## Ca3Zr2TaN6 (C2/m)
r²SCAN results
imaginary part of the dielectric constant due to interband transitions at 3 eV: 7.2
imaginary part of the dielectric constant due to interband transitions at 5 eV: 3.5

## LaScZn17 (R3m)
r²SCAN results
imaginary part of the dielectric constant due to interband transitions at 0.5 eV: 91
imaginary part of the dielectric constant due to interband transitions at 0.75 eV: 65
imaginary part of the dielectric constant due to interband transitions at 1 eV: 43
imaginary part of the dielectric constant due to interband transitions at 1.25 eV: 33
imaginary part of the dielectric constant due to interband transitions at 1.5 eV: 34
imaginary part of the dielectric constant due to interband transitions at 2 eV: 34

## LaAu4As (F-43m)
r²SCAN results
imaginary part of the dielectric constant due to interband transitions at 3 eV: 16
imaginary part of the dielectric constant due to interband transitions at 5 eV: 7.3

## CaLaMgAl (F-43m)
r²SCAN results
imaginary part of the dielectric constant due to interband transitions at 3 eV: 6.1
imaginary part of the dielectric constant due to interband transitions at 5 eV: 4.3

## WNi4 (I4/m)
r²SCAN results
imaginary part of the dielectric constant due to interband transitions at 0.5 eV: 80
imaginary part of the dielectric constant due to interband transitions at 0.75 eV: 46
imaginary part of the dielectric constant due to interband transitions at 1 eV: 29
imaginary part of the dielectric constant due to interband transitions at 1.25 eV: 42
imaginary part of the dielectric constant due to interband transitions at 1.5 eV: 40
imaginary part of the dielectric constant due to interband transitions at 2 eV: 36

## LaMg2PtSi (I4mm)
r²SCAN results
imaginary part of the dielectric constant due to interband transitions at 0.5 eV: 12
imaginary part of the dielectric constant due to interband transitions at 0.75 eV: 12
imaginary part of the dielectric constant due to interband transitions at 1 eV: 18
imaginary part of the dielectric constant due to interband transitions at 1.25 eV: 25
imaginary part of the dielectric constant due to interband transitions at 1.5 eV: 28
imaginary part of the dielectric constant due to interband transitions at 2 eV: 23

## MgPdPt4 (P21/m)
r²SCAN results
imaginary part of the dielectric constant due to interband transitions at 3 eV: 12
imaginary part of the dielectric constant due to interband transitions at 5 eV: 5.0

## ScPd5Zn4 (P4/mmm)
r²SCAN results
imaginary part of the dielectric constant due to interband transitions at 0.5 eV: 81
imaginary part of the dielectric constant due to interband transitions at 0.75 eV: 41
imaginary part of the dielectric constant due to interband transitions at 1 eV: 24
imaginary part of the dielectric constant due to interband transitions at 1.25 eV: 17
imaginary part of the dielectric constant due to interband transitions at 1.5 eV: 14
imaginary part of the dielectric constant due to interband transitions at 2 eV: 9.8

## V3CP (Cmcm)
r²SCAN results
imaginary part of the dielectric constant due to interband transitions at 0.5 eV: 78
imaginary part of the dielectric constant due to interband transitions at 0.75 eV: 58
imaginary part of the dielectric constant due to interband transitions at 1 eV: 45
imaginary part of the dielectric constant due to interband transitions at 1.25 eV: 34
imaginary part of the dielectric constant due to interband transitions at 1.5 eV: 29
imaginary part of the dielectric constant due to interband transitions at 2 eV: 24

## Y4GaGe3 (Pmm2)
r²SCAN results
imaginary part of the dielectric constant due to interband transitions at 0.5 eV: 26
imaginary part of the dielectric constant due to interband transitions at 0.75 eV: 22
imaginary part of the dielectric constant due to interband transitions at 1 eV: 19
imaginary part of the dielectric constant due to interband transitions at 1.25 eV: 15
imaginary part of the dielectric constant due to interband transitions at 1.5 eV: 11
imaginary part of the dielectric constant due to interband transitions at 2 eV: 12

## SrNi4C2 (Cmmm)
r²SCAN results
imaginary part of the dielectric constant due to interband transitions at 0.5 eV: 38
imaginary part of the dielectric constant due to interband transitions at 0.75 eV: 43
imaginary part of the dielectric constant due to interband transitions at 1 eV: 41
imaginary part of the dielectric constant due to interband transitions at 1.25 eV: 29
imaginary part of the dielectric constant due to interband transitions at 1.5 eV: 18
imaginary part of the dielectric constant due to interband transitions at 2 eV: 13

## La3NiIr2Zn3 (P-62m)
r²SCAN results
imaginary part of the dielectric constant due to interband transitions at 3 eV: 14
imaginary part of the dielectric constant due to interband transitions at 5 eV: 7.7

## YIr3 (R-3m)
r²SCAN results
imaginary part of the dielectric constant due to interband transitions at 3 eV: 19
imaginary part of the dielectric constant due to interband transitions at 5 eV: 7.8

## La4PTe2Se (P2/m)
r2SCAN+rVV10 results
imaginary part of the dielectric constant due to interband transitions at 0.5 eV: 49
imaginary part of the dielectric constant due to interband transitions at 0.75 eV: 22
imaginary part of the dielectric constant due to interband transitions at 1 eV: 17
imaginary part of the dielectric constant due to interband transitions at 1.25 eV: 6.3
imaginary part of the dielectric constant due to interband transitions at 1.5 eV: 3.2
imaginary part of the dielectric constant due to interband transitions at 2 eV: 1.9

## SrIn6 (P4/nbm)
r²SCAN results
imaginary part of the dielectric constant due to interband transitions at 3 eV: 13
imaginary part of the dielectric constant due to interband transitions at 5 eV: 2.8

## Ru3PdGa4 (Pmmm)
r²SCAN results
imaginary part of the dielectric constant due to interband transitions at 3 eV: 13
imaginary part of the dielectric constant due to interband transitions at 5 eV: 6.3

## PtCu2Au5 (Pbam)
r²SCAN results
imaginary part of the dielectric constant due to interband transitions at 3 eV: 9.4
imaginary part of the dielectric constant due to interband transitions at 5 eV: 5.0

## Sc2MgPd3 (P-3m1)
r²SCAN results
imaginary part of the dielectric constant due to interband transitions at 0.5 eV: 78
imaginary part of the dielectric constant due to interband transitions at 0.75 eV: 30
imaginary part of the dielectric constant due to interband transitions at 1 eV: 13
imaginary part of the dielectric constant due to interband transitions at 1.25 eV: 7.9
imaginary part of the dielectric constant due to interband transitions at 1.5 eV: 5.1
imaginary part of the dielectric constant due to interband transitions at 2 eV: 4.5

## YSc2Ag3 (P4/mmm)
r²SCAN results
imaginary part of the dielectric constant due to interband transitions at 3 eV: 6.9
imaginary part of the dielectric constant due to interband transitions at 5 eV: 5.4

## Nb5Rh4Au (P4/mmm)
r²SCAN results
imaginary part of the dielectric constant due to interband transitions at 3 eV: 19
imaginary part of the dielectric constant due to interband transitions at 5 eV: 14

## CaAg5Ga7 (Imm2)
r²SCAN results
imaginary part of the dielectric constant due to interband transitions at 0.5 eV: 136
imaginary part of the dielectric constant due to interband transitions at 0.75 eV: 103
imaginary part of the dielectric constant due to interband transitions at 1 eV: 70
imaginary part of the dielectric constant due to interband transitions at 1.25 eV: 48
imaginary part of the dielectric constant due to interband transitions at 1.5 eV: 41
imaginary part of the dielectric constant due to interband transitions at 2 eV: 24

## Ti4MnCo5 (P4/mmm)
r²SCAN results
imaginary part of the dielectric constant due to interband transitions at 0.5 eV: 43
imaginary part of the dielectric constant due to interband transitions at 0.75 eV: 23
imaginary part of the dielectric constant due to interband transitions at 1 eV: 17
imaginary part of the dielectric constant due to interband transitions at 1.25 eV: 17
imaginary part of the dielectric constant due to interband transitions at 1.5 eV: 18
imaginary part of the dielectric constant due to interband transitions at 2 eV: 21

## Ti2Pt2Ag (P4/mbm)
r²SCAN results
imaginary part of the dielectric constant due to interband transitions at 0.5 eV: 57
imaginary part of the dielectric constant due to interband transitions at 0.75 eV: 44
imaginary part of the dielectric constant due to interband transitions at 1 eV: 32
imaginary part of the dielectric constant due to interband transitions at 1.25 eV: 27
imaginary part of the dielectric constant due to interband transitions at 1.5 eV: 27
imaginary part of the dielectric constant due to interband transitions at 2 eV: 21

## Li2MgPt2Si2 (R-3m)
r²SCAN results
imaginary part of the dielectric constant due to interband transitions at 0.5 eV: 15
imaginary part of the dielectric constant due to interband transitions at 0.75 eV: 20
imaginary part of the dielectric constant due to interband transitions at 1 eV: 9.1
imaginary part of the dielectric constant due to interband transitions at 1.25 eV: 12
imaginary part of the dielectric constant due to interband transitions at 1.5 eV: 15
imaginary part of the dielectric constant due to interband transitions at 2 eV: 12